First-principles data

- Li₅Ho₆CuO₁₂ (P2₁/m): DFT-r2SCAN cell volume V 590.9 Å³, number of formula units Z 2, volume per atom 12.31 Å³
- Ca2PdRh (Fm-3m): DFT-PBEsol cell volume V 316.1 Å³, number of atoms in the cell 16
- YTaSb (P4/nmm): PET-MAD-S 1.6 (machine-learned potential) cell volume V 139.1 Å³, number of formula units Z 2
- Au₃Ni₅ (I4̄m2): DFT-PBEsol cell volume V 206.6 Å³, number of atoms in the cell 16
- V6MnNi (Pm-3): DFT-r2SCAN cell volume V 101.3 Å³, number of atoms in the cell 8, volume per atom 12.66 Å³
- PtCuAsS₂ (Cmc2₁): DFT-PBEsol cell volume V 343.2 Å³, number of atoms in the cell 20
- InS (R3m): r2SCAN+rVV10 cell volume V (hexagonal axes, Z = 6) 315.8 Å³, volume per atom 26.32 Å³
- Co2NiPt (Cmcm): DFT-r2SCAN cell volume V 191.8 Å³, number of formula units Z 4, volume per atom 11.99 Å³
- RuLiZn2 (P4/mmm): MACE-MPA-0 (machine-learned potential) cell volume V 54.73 Å³, number of formula units Z 1
- NiTa₂ (Fm3̄m): DFT-PBEsol cell volume V 203.4 Å³, number of atoms in the cell 12
- SrAgVTe₃ (P2₁/m): DFT-PBEsol cell volume V 312.5 Å³, number of formula units Z 2
- Li₂NiFe₃F₁₂ (P2): r2SCAN+U cell volume V 197.8 Å³, number of atoms in the cell 18